First-principles data

Calculations on AgZn with r²SCAN yield a reaction volume change ΔV/V0 (elements → compound) of -2.30 %, an enthalpy of formation of -5.98 kJ/mol and an energy relative to the lowest-energy decomposition products of -0.40 kJ/mol.
With r²SCAN, we obtain for Ag3Sb a reaction volume change ΔV/V0 (elements → compound) of -6.73 %, an enthalpy of formation of 16.92 kJ/mol, an energy relative to the lowest-energy decomposition products of 16.8 kJ/mol, a modulus of elasticity in tension of 53.7 GPa, a B of 84 GPa and a shear modulus of 19 GPa.
Calculations on CuSn with Co on 3 of 10 Cu sites and In on 1 of 10 Sn sites with r²SCAN yield a reaction volume change ΔV/V0 (elements → compound) of -6.42 %, an enthalpy of formation of -0.0178 eV/atom and an energy relative to the lowest-energy decomposition products of 0.021 eV/atom.
Calculations on Pt3Al with r²SCAN yield a reaction volume change ΔV/V0 (elements → compound) of -4.54 %, an enthalpy of formation of -284.36 kJ/mol, an energy relative to the lowest-energy decomposition products of -22.12 kJ/mol, a modulus of elasticity in tension of 226.100 GPa, a B of 240.9 GPa and a shear modulus of 84.1 GPa.